Within DFT-PBEsol, the Ta-Re compound Ta₃Re in Immm, no. 71 is found to have a magnetic moment of 0.00 μB/formula unit.
ZnGaGeAs₃ in P222₁, no. 17 was studied in DFT-r2SCAN, where its total magnetic moment equals 0.00 μB per formula unit.
Rb₆(TeO₃)TeF₂ in R3m, no. 160 was studied in DFT-r2SCAN, where its net moment equals 0.00 μB/formula unit.
cobalt sesquioxide (Co₂O₃) in R-3c, no. 167 was studied in PBE+U, where its magnetic moment equals 0.00 μB per formula unit.
Within DFT-PBEsol, Zr2GeAsTe2 in P-4m2 is found to have a total spin moment of 0.00 μB/formula unit.
TlBrO₃ in R3m, no. 160 was studied in r²SCAN+rVV10, where its net moment equals 0.00 μB/formula unit.
potassium tetrafluoroargentate (KAgF₄) in C2/m, no. 12 was studied in DFT-r2SCAN, where its magnetic moment equals 0.00 μB per formula unit.
Within DFT-r2SCAN, K₂CrO₂ (potassium chromium oxide) in Immm, no. 71 is found to have a magnetic moment of 0.00 μB/formula unit.